First-principles data

Ge$_{2}$P$_{3}$SbZn$_{2}$ (C2) was studied in DFT (PBEsol), where its volume of the unit cell equals 344.6 Å³, its number of formula units Z equals 2 and its volume per atom equals 21.53 Å³.

Within MACE-MPA-0 (machine-learned potential), Gd$_{3}$OTi (P-4m2) is found to have a conventional cell volume of 112.8 Å³ and a number of atoms in the cell of 5.